Computed values

Zr3Sn (Cmcm) | r2SCAN | n(Zr 4d) per atom summed over filled states 3.1 | normalized first moment of the occupied Zr 4d projected density of states about E_F -1.32 eV | n(Sn 5s) per atom summed over filled states 1.3 | normalized first moment of the occupied Sn 5s projected density of states about E_F -7.95 eV | n(Sn 5p) per atom summed over filled states 3.0 | normalized first moment of the occupied Sn 5p projected density of states about E_F -2.80 eV
K2BaHgSb2 (Pmc21, orthorhombic) | r²SCAN+rVV10 | mean K Bader volume 24.1 Å3 | mean Ba Bader volume 29.4 Å3 | mean Hg Bader volume 32.2 Å3 | mean Sb Bader volume 50.3 Å3
C9H9F3N2O3S (P21, monoclinic) | r²SCAN+rVV10 | n(C 2p) per atom summed over filled states 2.4 | C 2p-band center vs. VBM (occupied states) -5.74 eV | n(H 1s) per atom summed over filled states 0.6 | H 1s-band center vs. VBM (occupied states) -5.83 eV | n(O 2p) per atom summed over filled states 4.7 | O 2p-band center vs. VBM (occupied states) -3.26 eV
Ca2LuPt7P3 (I-4m2) | HSEsol | average volume per atom 16.9 A^3/atom
Zr2NbGe2 (P4/mbm, tetragonal) | r2SCAN | average volume per atom 18.5 A^3/atom
KTlBeBr4 (P21/m, monoclinic) | r²SCAN+rVV10 | Be–Br nearest-neighbor distance 2.17 Å | K–Br nearest-neighbor distance 3.20 Å | Tl–Br nearest-neighbor distance 3.36 Å
CuRh2Se4 (C2/m, monoclinic) | r2SCAN | lightness in the CIE L*a*b* color space 78 | CIELAB a* -3 | b* coordinate in CIELAB colour space 0.00 | colour coordinate C* (CIELAB) 3
CoSi2 on Si (110), with segregated Sc | r2SCAN | specific interface energy γ_i 0.58 J/m²